Computed values

DFT (r2SCAN) predicts that AuSn3Sr (I4mm, No. 107) has a calculated band-gap energy of 0.00 eV. r2SCAN+rVV10 gives GeRb2Se3 (C2/m, No. 12) (remark: elastically unstable) a single-crystal elastic constant C11 of 28.6 GPa, a single-crystal elastic constant C12 of 3.5 GPa, a single-crystal elastic constant C13 of 13.2 GPa, a single-crystal elastic constant C22 of 42.6 GPa, a single-crystal elastic constant C23 of 7.3 GPa and a single-crystal elastic constant C33 of 37.9 GPa. r2SCAN+U predicts that CuF5Ni (P-1, No. 2) has a magnetization M of 0.00 μB per atom. r2SCAN+U and PBEsol+U predicts that GaNi2S3 (Cc, No. 9) has a static dielectric constant κ of 12.7. As measured, Ga2GeO5 (Pnnm) has a density of 4.98 g/cm³. DFT (r2SCAN) predicts that Ga2GeO5 (P2/m, No. 10) has a mass density of 5.78 g/cm3, an E_compound − E_competing phases of 9 meV per atom and a cohesive energy of 4.95 eV/atom. r2SCAN+U gives Bi2FeGaO6 (P1, No. 1) a single-crystal elastic constant C44 of 43.1 GPa, a single-crystal elastic constant C55 of 76.6 GPa, a single-crystal elastic constant C66 of 61.0 GPa, a single-crystal elastic constant C14 of -12.3 GPa, a single-crystal elastic constant C15 of -14.4 GPa and a single-crystal elastic constant C16 of -12.3 GPa. r2SCAN+rVV10 with HSE06 band edges predicts that cubic Ag(111)/rhombohedral ZnTiO3(0001) (remark: this method failed a lab check: a barrier's change between two metals on one substrate) has an electron barrier height of 1.77 eV and a hole barrier height of 2.99 eV. DFT (r2SCAN) gives Au7Zn3 (C2/m) an imaginary part of the dielectric constant due to interband transitions at 3 eV of 8.3 and an imaginary part of the dielectric constant due to interband transitions at 5 eV of 4.6.